Simulation summary

Task: estimate the HSE06 with spin–orbit coupling result for Y4MgSe7 in Cm.
Answer: undoped conductivity over relaxation time (best conducting, 600 K) 1.5e-05 ×10¹⁸ per Ω m s, undoped conductivity over relaxation time (best conducting, 900 K) 0.0020 ×10¹⁸ per Ω m s, undoped conductivity over relaxation time (second, 600 K) 1.3e-05 ×10¹⁸ per Ω m s, undoped conductivity over relaxation time (second, 900 K) 0.0015 ×10¹⁸ per Ω m s, undoped conductivity over relaxation time (third, 600 K) 9.7e-06 ×10¹⁸ per Ω m s and undoped conductivity over relaxation time (third, 900 K) 0.0012 ×10¹⁸ per Ω m s

Task: estimate the r²SCAN with spin–orbit coupling result for Pd₄Zr₂HfAs₄ in Pm (remark: The undoped crystal's own electrons and holes change the coefficient by 10 μV/K or more up to 10²⁰ per cm³ at 300 K, up to 10²¹ at 600 K and up to 10²¹ at 900 K, and the second set's often at heavier doping and lower temperature too. Those values, of which some even have their sign reversed, hang on the overlap, and on giving electrons and holes the same relaxation time. r2SCAN can close a real gap. HSE06 gives these bands no gap).
Answer: undoped conductivity over relaxation time (third, 300 K) 11 ×10¹⁸ per Ω m s, undoped conductivity over relaxation time (third, 600 K) 12 ×10¹⁸ per Ω m s and undoped conductivity over relaxation time (third, 900 K) 14 ×10¹⁸ per Ω m s